| Crystal | Space group | Method | Remark | Total magnetic moment [μB per formula unit] |
|---|---|---|---|---|
| C4CoLi3 | Immm, orthorhombic | hybrid DFT (HSE06) | - | 0.28 |
| BiGe8Mg16P31Sn8 | P1, triclinic | r²SCANh | - | 0.00 |
| Ga2In2P2Rb | Immm, orthorhombic | DFT (r2SCAN) | - | 0.00 |
| rhombohedral Br3Cr | - | RPBE | it relaxed far from the starting structure | 3.0 |
| Al2GaNi2Si | P-4m2, tetragonal | DFT (r2SCAN) | - | 0.00 |
| In3Bi2 | P-3m1 | rev-vdW-DF2 | - | 0.00 |
| Br3HgY | P-3, trigonal | r²SCAN+rVV10 | - | 0.00 |
| TcF4 | Cmce | DFT (r2SCAN) | - | 0.00 |